Calculated properties

| compound | symmetry | functional | remark | result |
|---|---|---|---|---|
| La$_{3}$RhIn$_{5}$ | P$\bar{6}$2m | r²SCAN | - | second-order elastic constant C$_{11}$ 102 GPa; second-order elastic constant C$_{12}$ 42.4 GPa; second-order elastic constant C$_{13}$ 44.4 GPa; second-order elastic constant C$_{33}$ 107 GPa; second-order elastic constant C$_{44}$ 50.1 GPa |
| α-Na$_{2}$MgPb | - | HSE06 with spin–orbit coupling | - | n$_{i}$(300 K) 5.2e+19 per cm³; n$_{i}$(600 K) 6.5e+19 per cm³; n$_{i}$(900 K) 9.3e+19 per cm³ |
| B5N2As3 | Imm2 | r²SCAN | - | ρ 4.979 g/cm^3; mean nearest-neighbor separation 1.754 Å; cell parameter a 3.085 Å; b 15.22 Å; lattice parameter c 4.358 Å; first-shell ⟨d⟩ at the B site 1.689 Å |
| Be$_{2}$Ge$_{2}$AsP$_{3}$ | C2 | r²SCANh | - | electronic dielectric constant 9.43; lowest optical phonon frequency ω$_{opt}$(Γ) 134 cm⁻¹; highest Γ-point phonon frequency including LO–TO splitting 612 cm⁻¹ |
| IrPTe | P2$_{1}$/c | r²SCAN | - | B/G 1.58; v$_{l}$ 5.31 km/s; transverse acoustic velocity 3.11 km/s; average sound speed v$_{avg}$ 3.45 km/s; Debye temperature 383 K; κ$_{ph}$,min 0.89 W/(m K) |
| Ba$_{2}$Se$_{3}$ | C2/m | r²SCAN+rVV10 | - | electron effective mass m$_{n}$* (density of states) 1.4 m_e; effective density of states in the conduction band at 300 K 4.2e+19 per cm³; energy of the next conduction band above the lowest one 1.10 eV; m$_{h}$ 0.90 m_e; hole DOS mass m$_{dh}$ 1.9 m_e; effective density of states for holes at T = 300 K 6.8e+19 per cm³ |
| Cu$_{3}$FeGa$_{4}$O$_{9}$ | P$\bar{6}$m2 | r²SCAN+U | - | calculated band-gap energy 0.94 eV |
| Ta$_{7}$Co$_{8}$AlGe$_{8}$ | F$\bar{4}$3m | r²SCAN | - | ρ 10.73 g/cm^3; cohesive energy per atom 5.73 eV atom⁻¹; electronic DOS g(E$_{F}$) 0.512 per eV per atom |
| IrHfBa2O6 | Fm-3m, no. 225 | HSE | - | max. abs. magnetic moment per Ir atom (within atomic spheres) 0.47 Bohr magnetons |
| Al$_{2}$O$_{3}$-SiO$_{2}$-ZrO$_{2}$ glass (molar ratio 66.7:23.3:10) | - | r²SCAN+rVV10 | a learned potential made the glass; this method failed its lab check; its conductivities tend to be low | κ$_{AF}$(100 K) 0.510 W/(m K); κ$_{AF}$(150 K) 0.806 W/(m K); κ$_{AF}$(200 K) 1.04 W/(m K); κ$_{AF}$(250 K) 1.21 W/(m K); κ$_{AF}$(400 K) 1.49 W/(m K); κ$_{AF}$(500 K) 1.59 W/(m K) |
| 1T-titanium(IV) sulfide | P$\bar{3}$m1 | r²SCAN+rVV10 | - | minimum titanium–sulfur bond distance d$_{min}$ 2.42 Å |
| ZrNbMn$_{4}$ | R3m | r²SCAN | - | ρ 7.10 g/cm^3; E$_{compound}$ − E$_{competing}$ phases 48 meV per atom; cohesive energy per atom 4.23 eV atom⁻¹; electronic DOS g(E$_{F}$) 0.68 per eV per atom |
| Ba$_{6}$PdS$_{5}$ | C2/m | r²SCAN+rVV10 | - | one-dimensional rms displacement of Ba atoms at 0 K 0.040 Å; one-dimensional rms displacement of Pd atoms at 0 K 0.050 Å; one-dimensional rms displacement of S atoms at 0 K 0.057 Å |
| BeP$_{2}$O$_{6}$ (beryllium metaphosphate) | P2$_{1}$/c | r²SCAN | - | average vibrational frequency of the beryllium atoms 657 cm⁻¹; average vibrational frequency of the phosphorus atoms 654 cm⁻¹; average vibrational frequency of the oxygen atoms 554 cm⁻¹ |
| Sr$_{3}$P$_{3}$O$_{10}$Cl | Pnma | r²SCAN shifted to the HSE06 gap | - | refractive index n$_{a}$ at 589 nm 1.67; n$_{b}$(589 nm) 1.65; c-axis refractive index at 589 nm 1.65 |
| Sc$_{2}$RhPd$_{5}$ | Pbam | r²SCAN | - | 450 nm reflectance 66 %; 550 nm reflectance 57 %; 633 nm reflectance 47 %; 650 nm reflectance 46 % |